Calculated properties

As measured, NiO(OH) (phase not stated) has a formation enthalpy of -391.2 kJ/mol (298 K).
Task: estimate the r2SCAN+U result for NiO(OH) (P21/m).
Answer: formation enthalpy -1.01 eV atom⁻¹

Q: What does DFT-PBEsol give for the (110) surface of WCuAl4 (Cmme) (9.0 Å film)?
A: The surface energy per unit area is 1.52 J/m².

In the lab, Pd (Fm-3m) shows a resistivity of 10.8 μΩ cm (fcc, 273 K).
Task: estimate the DFT-r2SCAN result for Pd (Fm-3m).
Answer: room-temperature resistivity 9.7 μΩ-cm

Experimentally, SiC (zincblende, F-43m) at ambient pressure has an electron mass of 0.31 m_e.
Q: What does PW91 give for 3C-SiC (F-43m) (pressure: 10 GPa)?
A: The electron effective mass m* is 0.28 mₑ.

Q: What does r2SCAN, of the electrons alone, at long wavelengths give for Li2CaGeO4 (I-42m)?
A: The refractive index (RI) is 1.769 and the optical anisotropy Δn is 0.011.

Task: estimate the PBEsol, at 300 K with vibrations result for La4PdTl12 (Im-3m).
Answer: atomic volume at 300 K with phonon contributions (PBEsol) 27.14 Å^3/atom

Task: estimate the DFT-r2SCAN result for NaLi2F3 (P-3m1).
Answer: computed minimum vertical gap between the valence and conduction bands 8.56 eV

Q: What does r2SCAN+rVV10 give for KLa2GeCl2 (P-3m1)?
A: The net magnetization is 0.00 μB/atom.